Computed values

According to r2SCAN, the sodium tin oxide Na2SnO3 (C2/c, no. 15) has a phonon free energy at 50 K of 59 meV/atom, a phonon free energy at 100 K of 58 meV/atom, a phonon free energy at 200 K of 49 meV/atom, a phonon free energy at 298 K of 33 meV/atom, a phonon free energy at 600 K of -56 meV/atom and a phonon free energy at 1000 K of -231 meV/atom.
At the r2SCAN+rVV10 level, the sodium lithium lead bromide NaLiPb2Br6 (R3, no. 146) shows a phonon free energy at 50 K of 16 meV/atom, a phonon free energy at 100 K of 8 meV/atom, a phonon free energy at 200 K of -25 meV/atom, a phonon free energy at 298 K of -69 meV/atom, a phonon free energy at 600 K of -249 meV/atom and a phonon free energy at 1000 K of -548 meV/atom.